Computed values

Q: What does r2SCAN give for La4Ge2Sb (I-42d, #122)?
A: The shear modulus G is 27.1 GPa, the modulus of elasticity in tension is 69.2 GPa, the Poisson ratio is 0.28, the ρ is 6.35 g/cm³, the B is 51.2 GPa and the universal elastic anisotropy index is 0.18.

Q: What does r2SCAN give for Ca3NiAl3Si2 (P-62m)?
A: The shear modulus G is 56.5 GPa, the modulus of elasticity in tension is 135 GPa, the Poisson ratio is 0.19, the ρ is 2.99 g/cm³, the B is 72.9 GPa and the universal elastic anisotropy index is 0.21.

Task: estimate the r2SCAN result for AgP2 (P2_1/c, #14).
Answer: shear modulus G 29.5 GPa, modulus of elasticity in tension 77.8 GPa, Poisson ratio 0.32, ρ 4.96 g/cm³, B 71.4 GPa and universal elastic anisotropy index 2.0
Experimentally, it has a density of 5.01 g/cm³.

Task: estimate the r2SCAN result for VMoN2 (P6_3/mmc, #194).
Answer: shear modulus G 216 GPa, modulus of elasticity in tension 522 GPa, Poisson ratio 0.21, ρ 7.64 g/cm³, B 295 GPa and universal elastic anisotropy index 0.07

Task: estimate the r2SCAN result for YAu2Si2 (I4/mmm, #139).
Answer: shear modulus G 48.8 GPa, modulus of elasticity in tension 130 GPa, Poisson ratio 0.33, ρ 9.74 g/cm³, B 126 GPa and universal elastic anisotropy index 0.64

Q: What does r2SCAN give for Y8SiSe3S3 (R-3m, #166)?
A: The shear modulus G is 47.8 GPa, the modulus of elasticity in tension is 119 GPa, the Poisson ratio is 0.24, the ρ is 4.93 g/cm³, the B is 77.6 GPa and the universal elastic anisotropy index is 0.52.

Q: What does r2SCAN give for ordered Hf1.5Zr0.5Cu (P4mm, #99)?
A: The shear modulus G is 56.9 GPa, the modulus of elasticity in tension is 148 GPa, the Poisson ratio is 0.30, the ρ is 11.1 g/cm³, the B is 124 GPa and the universal elastic anisotropy index is 0.27.

Task: estimate the r2SCAN result for La3Cu4Ge4 (Immm, #71).
Answer: shear modulus G 53 GPa and modulus of elasticity in tension 134 GPa

Q: What does r2SCAN give for CaAu4Cd2 (I4/mmm, #139)?
A: The shear modulus G is 24 GPa and the modulus of elasticity in tension is 68 GPa.

Task: estimate the r2SCAN result for Sc6RhO12 (R-3, #148).
Answer: shear modulus G 68.1 GPa, modulus of elasticity in tension 181 GPa, Poisson ratio 0.33, ρ 4.39 g/cm³, B 174 GPa and universal elastic anisotropy index 1.1

Task: estimate the r2SCAN result for Ni5RhSe8 (F-43m, #216).
Answer: shear modulus G 35.1 GPa, modulus of elasticity in tension 93.9 GPa, Poisson ratio 0.34, ρ 6.83 g/cm³, B 97.3 GPa and universal elastic anisotropy index 0.00

Task: estimate the r2SCAN result for Y4CuS3 (Cmmm, #65).
Answer: shear modulus G 43.7 GPa, modulus of elasticity in tension 112 GPa, Poisson ratio 0.28, ρ 4.93 g/cm³, B 84.8 GPa and universal elastic anisotropy index 1.1